* MgZn4Se5 in P3m1, Zn-site vacancy, 1b site at fractional coordinates 1/3, 2/3, 0.7, optimal growth conditions for forming this defect: r²SCAN with HSE06 band edges ΔE_f(q = +2) with the Fermi energy at the VBM 1.38 eV, ΔE_f(q = 0) with the Fermi energy at the VBM 2.36 eV, ΔE_f(q = -1) with the Fermi energy at the VBM 2.45 eV, ΔE_f(q = -2) with the Fermi energy at the VBM 3.62 eV
* CoNiAuAgSn4 in Cm: PBEsol N(E) within ~0.2 eV of E_F 0.549 states/eV per atom
* Zr2FeNi9 in P4/mmm, neutral Ni-site vacancy (site 1 of 4), 48-atom simulation cell: PBEsol N(E) within ~0.4 eV of E_F 0.513 states/eV per atom, near-E_F spin polarization -21.34 %, net magnetic moment of the simulation cell (spin only) 18.83 μ_B, largest atomic spin magnetic moment 3.061 μ_B
* PdAg6Au5 in Immm: r2SCAN plasma energy 6.99 eV, rms electron group velocity at E_F 11.7 ×10⁵ m/s, ρλ 12.4 ×10⁻¹⁶ Ω m², plasma frequency along the direction where it is lowest 6.79 eV, ω_p,max 7.32 eV, product of bulk resistivity and mean free path (ρ_0λ) along the optimal axis 11.5 ×10⁻¹⁶ Ω m²